DFT results

## AmGeNi$_2$P (I4mm, no. 107)
DFT (r2SCAN) results
DOS(E$_F$): 0.71 per eV per atom